According to r2SCAN+rVV10, a-B<sub>35</sub>C<sub>55</sub>Si<sub>10</sub> (2.907 g/cc) (remark: a learned potential made the glass) has a specific heat capacity in the harmonic approximation at 500 K of 1.31 J/g·K and a specific heat capacity in the harmonic approximation at 600 K of 1.44 J/g·K.
According to r2SCAN+rVV10, amorphous Si75Zr25 oxynitride with 62% N (remark: a learned potential made the glass) has a specific heat capacity in the harmonic approximation at 500 K of 0.759 J/g·K and a specific heat capacity in the harmonic approximation at 600 K of 0.807 J/g·K.
According to r2SCAN+rVV10, amorphous Sb35Se35Te30 (remark: a learned potential made the glass) has a specific heat capacity in the harmonic approximation at 500 K of 0.227 J/g·K and a specific heat capacity in the harmonic approximation at 600 K of 0.228 J/g·K.
At the r2SCAN+rVV10 level, a-Al<sub>2</sub>O<sub>3</sub>–B<sub>2</sub>O<sub>3</sub>–CaO–SiO<sub>2</sub> (28.1 mol% Al<sub>2</sub>O<sub>3</sub>, 15.8 mol% B<sub>2</sub>O<sub>3</sub>, 28.8 mol% CaO, 27.3 mol% SiO<sub>2</sub>) (remark: a learned potential made the glass) shows a specific heat capacity in the harmonic approximation at 500 K of 0.997 J/g·K and a specific heat capacity in the harmonic approximation at 600 K of 1.06 J/g·K.
At the r2SCAN level, Fe<sub>78</sub>Co<sub>12</sub>B<sub>10</sub> amorphous alloy (remark: a learned potential made the glass) shows a specific heat capacity in the harmonic approximation at 500 K of 0.462 J/g·K and a specific heat capacity in the harmonic approximation at 600 K of 0.468 J/g·K.
According to r2SCAN+rVV10, amorphous Al55B45 oxide (remark: a learned potential made the glass) has a specific heat capacity in the harmonic approximation at 100 K of 0.259 J/g·K, a specific heat capacity in the harmonic approximation at 150 K of 0.431 J/g·K, a specific heat capacity in the harmonic approximation at 200 K of 0.585 J/g·K, a specific heat capacity in the harmonic approximation at 250 K of 0.716 J/g·K, a specific heat capacity in the harmonic approximation at 300 K of 0.825 J/g·K and a specific heat capacity in the harmonic approximation at 400 K of 0.989 J/g·K.
According to r2SCAN+rVV10, a-As<sub>20</sub>Se<sub>60</sub>Te<sub>20</sub> (remark: a learned potential made the glass) has a specific heat capacity in the harmonic approximation at 500 K of 0.280 J/g·K and a specific heat capacity in the harmonic approximation at 600 K of 0.281 J/g·K.
At the r2SCAN+rVV10 level, a-SiO<sub>2</sub>–Al<sub>2</sub>O<sub>3</sub>–CaO (59 mol% SiO<sub>2</sub>, 15.6 mol% Al<sub>2</sub>O<sub>3</sub>, 25.4 mol% CaO) (remark: a learned potential made the glass) shows a specific heat capacity in the harmonic approximation at 100 K of 0.273 J/g·K, a specific heat capacity in the harmonic approximation at 150 K of 0.429 J/g·K, a specific heat capacity in the harmonic approximation at 200 K of 0.556 J/g·K, a specific heat capacity in the harmonic approximation at 250 K of 0.660 J/g·K, a specific heat capacity in the harmonic approximation at 300 K of 0.744 J/g·K and a specific heat capacity in the harmonic approximation at 400 K of 0.868 J/g·K.
According to r2SCAN+rVV10, a-B<sub>57</sub>H<sub>5</sub>N<sub>38</sub> (3.420 g/cc) (remark: a learned potential made the glass; the glass is under strong stress) has a specific heat capacity in the harmonic approximation at 100 K of 0.0622 J/g·K, a specific heat capacity in the harmonic approximation at 150 K of 0.186 J/g·K, a specific heat capacity in the harmonic approximation at 200 K of 0.355 J/g·K, a specific heat capacity in the harmonic approximation at 250 K of 0.542 J/g·K, a specific heat capacity in the harmonic approximation at 300 K of 0.729 J/g·K and a specific heat capacity in the harmonic approximation at 400 K of 1.06 J/g·K.
According to r2SCAN, Fe<sub>64</sub>Si<sub>19</sub>Zr<sub>17</sub> amorphous alloy (remark: a learned potential made the glass) has a specific heat capacity in the harmonic approximation at 500 K of 0.426 J/g·K and a specific heat capacity in the harmonic approximation at 600 K of 0.430 J/g·K.
According to r2SCAN, Fe<sub>65</sub>Ge<sub>35</sub> amorphous alloy (remark: a learned potential made the glass) has a specific heat capacity in the harmonic approximation at 500 K of 0.394 J/g·K and a specific heat capacity in the harmonic approximation at 600 K of 0.397 J/g·K.
According to r2SCAN, Zr<sub>59</sub>Ta<sub>34</sub>Ni<sub>7</sub> amorphous alloy (remark: a learned potential made the glass) has a specific heat capacity in the harmonic approximation at 500 K of 0.206 J/g·K and a specific heat capacity in the harmonic approximation at 600 K of 0.207 J/g·K.
At the r2SCAN+rVV10 level, a-Si<sub>0.55</sub>B<sub>0.45</sub>O<sub>0.63</sub>N<sub>0.77</sub> (remark: a learned potential made the glass) shows a specific heat capacity in the harmonic approximation at 500 K of 1.07 J/g·K and a specific heat capacity in the harmonic approximation at 600 K of 1.16 J/g·K.
At the r2SCAN level, Ni<sub>25</sub>P<sub>25</sub>W<sub>50</sub> amorphous alloy (remark: a learned potential made the glass) shows a specific heat capacity in the harmonic approximation at 100 K of 0.124 J/g·K, a specific heat capacity in the harmonic approximation at 150 K of 0.160 J/g·K, a specific heat capacity in the harmonic approximation at 200 K of 0.180 J/g·K, a specific heat capacity in the harmonic approximation at 250 K of 0.192 J/g·K, a specific heat capacity in the harmonic approximation at 300 K of 0.199 J/g·K and a specific heat capacity in the harmonic approximation at 400 K of 0.207 J/g·K.
At the r2SCAN+rVV10 level, amorphous Si26As14Te48S12 (remark: a learned potential made the glass) shows a specific heat capacity in the harmonic approximation at 100 K of 0.188 J/g·K, a specific heat capacity in the harmonic approximation at 150 K of 0.227 J/g·K, a specific heat capacity in the harmonic approximation at 200 K of 0.250 J/g·K, a specific heat capacity in the harmonic approximation at 250 K of 0.265 J/g·K, a specific heat capacity in the harmonic approximation at 300 K of 0.274 J/g·K and a specific heat capacity in the harmonic approximation at 400 K of 0.285 J/g·K.
At the r2SCAN level, Fe<sub>52</sub>P<sub>22</sub>Co<sub>18</sub>B<sub>8</sub> amorphous alloy (remark: a learned potential made the glass) shows a specific heat capacity in the harmonic approximation at 500 K of 0.501 J/g·K and a specific heat capacity in the harmonic approximation at 600 K of 0.509 J/g·K.
At the r2SCAN level, Fe<sub>76</sub>P<sub>15</sub>B<sub>9</sub> amorphous alloy (remark: a learned potential made the glass) shows a specific heat capacity in the harmonic approximation at 100 K of 0.242 J/g·K, a specific heat capacity in the harmonic approximation at 150 K of 0.342 J/g·K, a specific heat capacity in the harmonic approximation at 200 K of 0.400 J/g·K, a specific heat capacity in the harmonic approximation at 250 K of 0.435 J/g·K, a specific heat capacity in the harmonic approximation at 300 K of 0.457 J/g·K and a specific heat capacity in the harmonic approximation at 400 K of 0.482 J/g·K.
According to r2SCAN+rVV10, a-Ge<sub>44</sub>Se<sub>37</sub>Sb<sub>19</sub> (remark: a learned potential made the glass) has a specific heat capacity in the harmonic approximation at 100 K of 0.211 J/g·K, a specific heat capacity in the harmonic approximation at 150 K of 0.250 J/g·K, a specific heat capacity in the harmonic approximation at 200 K of 0.268 J/g·K, a specific heat capacity in the harmonic approximation at 250 K of 0.277 J/g·K, a specific heat capacity in the harmonic approximation at 300 K of 0.283 J/g·K and a specific heat capacity in the harmonic approximation at 400 K of 0.288 J/g·K.
According to r2SCAN+rVV10, a-ZrO<sub>2</sub>–Y<sub>2</sub>O<sub>3</sub>–TiO<sub>2</sub> (65.9 mol% ZrO<sub>2</sub>, 11.7 mol% Y<sub>2</sub>O<sub>3</sub>, 22.3 mol% TiO<sub>2</sub>) (remark: a learned potential made the glass) has a specific heat capacity in the harmonic approximation at 100 K of 0.187 J/g·K, a specific heat capacity in the harmonic approximation at 150 K of 0.296 J/g·K, a specific heat capacity in the harmonic approximation at 200 K of 0.381 J/g·K, a specific heat capacity in the harmonic approximation at 250 K of 0.443 J/g·K, a specific heat capacity in the harmonic approximation at 300 K of 0.488 J/g·K and a specific heat capacity in the harmonic approximation at 400 K of 0.544 J/g·K.
At the r2SCAN+rVV10 level, a-Te<sub>78</sub>Sn<sub>15</sub>Se<sub>7</sub> (remark: a learned potential made the glass) shows a specific heat capacity in the harmonic approximation at 100 K of 0.173 J/g·K, a specific heat capacity in the harmonic approximation at 150 K of 0.188 J/g·K, a specific heat capacity in the harmonic approximation at 200 K of 0.194 J/g·K, a specific heat capacity in the harmonic approximation at 250 K of 0.197 J/g·K, a specific heat capacity in the harmonic approximation at 300 K of 0.199 J/g·K and a specific heat capacity in the harmonic approximation at 400 K of 0.201 J/g·K.
According to r2SCAN, Fe<sub>64</sub>Si<sub>20</sub>B<sub>16</sub> amorphous alloy (remark: a learned potential made the glass) has a specific heat capacity in the harmonic approximation at 100 K of 0.240 J/g·K, a specific heat capacity in the harmonic approximation at 150 K of 0.350 J/g·K, a specific heat capacity in the harmonic approximation at 200 K of 0.419 J/g·K, a specific heat capacity in the harmonic approximation at 250 K of 0.463 J/g·K, a specific heat capacity in the harmonic approximation at 300 K of 0.492 J/g·K and a specific heat capacity in the harmonic approximation at 400 K of 0.526 J/g·K.
At the r2SCAN+rVV10 level, amorphous Ta50Y50 oxide (remark: a learned potential made the glass) shows a specific heat capacity in the harmonic approximation at 100 K of 0.148 J/g·K, a specific heat capacity in the harmonic approximation at 150 K of 0.218 J/g·K, a specific heat capacity in the harmonic approximation at 200 K of 0.272 J/g·K, a specific heat capacity in the harmonic approximation at 250 K of 0.312 J/g·K, a specific heat capacity in the harmonic approximation at 300 K of 0.341 J/g·K and a specific heat capacity in the harmonic approximation at 400 K of 0.378 J/g·K.
According to r2SCAN, Mg<sub>45</sub>Ca<sub>36</sub>Zr<sub>19</sub> amorphous alloy (remark: a learned potential made the glass; the alloy has partly unmixed) has a specific heat capacity in the harmonic approximation at 500 K of 0.574 J/g·K and a specific heat capacity in the harmonic approximation at 600 K of 0.577 J/g·K.
According to r2SCAN+rVV10, a-SiO<sub>2</sub>–B<sub>2</sub>O<sub>3</sub>–TiO<sub>2</sub> (64.5 mol% SiO<sub>2</sub>, 29 mol% B<sub>2</sub>O<sub>3</sub>, 6.5 mol% TiO<sub>2</sub>) (remark: a learned potential made the glass; the cells have voids) has a specific heat capacity in the harmonic approximation at 500 K of 1.04 J/g·K and a specific heat capacity in the harmonic approximation at 600 K of 1.12 J/g·K.